Calculated properties

Ni2H [Pnnm] | r²SCAN, for the best-conducting or the mean polarisation (remark: above a zero of ε1 at 4.42 eV that is too damped to count) | lowest plasmon energy ħω_p (highest-conductivity or averaged polarization) 16.85 eV
G-phase Ni16Mg6Ge7 | r²SCAN, for the best-conducting or the mean polarisation (remark: above a zero of ε1 at 3.15 eV that is too damped to count) | lowest plasmon energy ħω_p (highest-conductivity or averaged polarization) 19.72 eV
Sc3O2S2 [R-3m] | r²SCAN, for the best-conducting or the mean polarisation | lowest plasmon energy ħω_p (highest-conductivity or averaged polarization) 1.49 eV
InRh2Si [Pmmn] | r²SCAN, for the best-conducting or the mean polarisation (remark: above a zero of ε1 at 3.57 eV that is too damped to count) | lowest plasmon energy ħω_p (highest-conductivity or averaged polarization) 17.76 eV
Mn5GeSi2 [Amm2] | r²SCAN, for the best-conducting or the mean polarisation (remark: above a zero of ε1 at 0.81 eV that is too damped to count) | lowest plasmon energy ħω_p (highest-conductivity or averaged polarization) 19.61 eV
ordered ErTe0.5Se0.5 [R-3m] | r²SCAN+rVV10, for the best-conducting or the mean polarisation (remark: above a zero of ε1 at 2.50 eV that is too damped to count) | lowest plasmon energy ħω_p (highest-conductivity or averaged polarization) 16.83 eV
FeV3 [Pm-3n], wavelength: 633, thickness: 10 | PBEsol, for the best-conducting or the mean polarisation (remark: above a zero of ε1 at 0.69 eV that is too damped to count) | lowest plasmon energy ħω_p (highest-conductivity or averaged polarization) 11.11 eV
FeMoTa4 [P-3m1] | r²SCAN, for the best-conducting or the mean polarisation | lowest plasmon energy ħω_p (highest-conductivity or averaged polarization) 22.32 eV